Calculated properties

rhombohedral Cu₄Al₃ [R3̄, #148] by r²SCAN => bare Drude plasma energy 6.34 eV, ħω of the lowest plasmon 16.13 eV, −ε′/ε″ (633 nm) 0.16, percentage of solar radiation absorbed by an opaque slab 33 %, daylight transmission at 10 nm thickness 12 %, spectral width of the hyperbolic regime 0.00 eV
Nb3AuGa2 [Cmmm] by r²SCAN => bare Drude plasma energy 4.88 eV, smallest principal Drude plasma energy ħω_p 3.44 eV, ħω of the lowest plasmon 17.24 eV, percentage of solar radiation absorbed by an opaque slab 42 %, daylight transmission at 10 nm thickness 24 %, spectral width of the hyperbolic regime 0.00 eV
tetragonal Ba₂IrSbN [P4/mmm, #123] by r2SCAN+rVV10 => bare Drude plasma energy 4.15 eV, smallest principal Drude plasma energy ħω_p 1.32 eV, ħω of the lowest plasmon 10.55 eV, percentage of solar radiation absorbed by an opaque slab 52 %, spectral width of the hyperbolic regime 0.73 eV
hexagonal LaIrSb [P6̄2m, #189] by r²SCAN => bare Drude plasma energy 2.02 eV, smallest principal Drude plasma energy ħω_p 1.69 eV, ħω of the lowest plasmon 14.09 eV, percentage of solar radiation absorbed by an opaque slab 52 %, daylight transmission at 10 nm thickness 24 %, spectral width of the hyperbolic regime 0.00 eV
La2Ni3PdGe4 [P-4m2] by r²SCAN => bare Drude plasma energy 4.19 eV, smallest principal Drude plasma energy ħω_p 2.88 eV, ħω of the lowest plasmon 15.15 eV, percentage of solar radiation absorbed by an opaque slab 44 %, daylight transmission at 10 nm thickness 33 %, spectral width of the hyperbolic regime 0.00 eV
tetragonal YNpAs₂ [P4/mmm, #123] by r²SCAN => bare Drude plasma energy 1.71 eV, ħω of the lowest plasmon 16.13 eV, percentage of solar radiation absorbed by an opaque slab 63 %, daylight transmission at 10 nm thickness 44 %, average interband ε₂ between 800 and 2500 nm 14
monoclinic Y₆As₃PSe₂ [C2/m, #12] by r²SCAN => bare Drude plasma energy 4.14 eV, smallest principal Drude plasma energy ħω_p 4.00 eV, ħω of the lowest plasmon 1.39 eV, optical transparency window width ΔE above the plasmon 0.35 eV, percentage of solar radiation absorbed by an opaque slab 60 %, daylight transmission at 10 nm thickness 60 %
monoclinic Sr₂PdAs₂ [C2/m, #12] by r2SCAN+rVV10 => bare Drude plasma energy 2.49 eV, smallest principal Drude plasma energy ħω_p 0.95 eV, ħω of the lowest plasmon 1.44 eV, optical transparency window width ΔE above the plasmon 0.00 eV, percentage of solar radiation absorbed by an opaque slab 61 %, daylight transmission at 10 nm thickness 37 %
Cu5AuGa2 [I4/mmm] by r²SCAN => bare Drude plasma energy 8.25 eV, smallest principal Drude plasma energy ħω_p 7.96 eV, ħω of the lowest plasmon 14.85 eV, −ε′/ε″ (633 nm) 0.85, percentage of solar radiation absorbed by an opaque slab 23 %, daylight transmission at 10 nm thickness 31 %
tetragonal Sc₂MnNi₉ [P4/mmm, #123] by r²SCAN => bare Drude plasma energy 3.94 eV, smallest principal Drude plasma energy ħω_p 3.15 eV, ħω of the lowest plasmon 12.68 eV, percentage of solar radiation absorbed by an opaque slab 40 %, daylight transmission at 10 nm thickness 15 %, spectral width of the hyperbolic regime 0.00 eV